We ran HSE on MgHgZnSe3 (P3m1) (-1% biaxial strain in the (11-20) plane) and found that its calculated minimum direct band gap is 1.192 eV, its energy relative to the unstrained structure is 1.439 meV atom⁻¹ and its direction-averaged in-plane stress σ<sub>ip</sub> (positive for tension) is -0.876 GPa.

We ran r²SCAN on Li<sub>2</sub>AgPbF<sub>8</sub> (Cmmm, No. 65) and found that its E(VB) − E(VB−1) in the spin channel of the valence-band maximum is 0.15 eV.